Within r2SCAN, tetragonal Ru-Rh-Co-Ni compound Ru2RhCo4Ni [P4/mmm] (remark: doubtful) is found to have a cell volume of 98.46 Å³ and a number of atoms in the cell of 8.

SiGe [R-3m] was studied in MACE-MPA-0 (machine-learned potential), where its volume of the unit cell (hexagonal axes) equals 260.2 Å³ and its number of formula units Z equals 6.

Within PBEsol, Al3Ta3N8 [Pm] is found to have a volume of the unit cell (14 atoms) of 185.8 Å³ and a volume per atom of 13.27 Å³.

rhombohedral magnesium cadmium tin oxide MgCdSn2O6 [R3] was studied in PET-MAD-S 1.6 (machine-learned potential), where its cell volume (hexagonal axes) equals 362.2 Å³, its number of formula units Z equals 3 and its volume per atom equals 12.07 Å³.

Within PBEsol+U, rhombohedral chromium ruthenium oxide CrRuO3 [R3c] (remark: not the ground state) is found to have a cell volume V (hexagonal axes, Z = 6) of 302.0 Å³.

monoclinic sodium cadmium germanide Na6CdGe2 [C2/m] was studied in PBEsol, where its volume of the unit cell (18 atoms) equals 467.4 Å³.

Within PBEsol, rhombohedral La-Co-Ga compound La2Co2Ga [R-3m] is found to have a unit cell volume (hexagonal axes) of 366.5 Å³ and a number of formula units Z of 3.

monoclinic Ba2SiTe4 [P21/m] was studied in SCAN+rVV10, where its conventional cell volume (Z = 2) equals 522.9 Å³ and its volume per atom equals 37.35 Å³.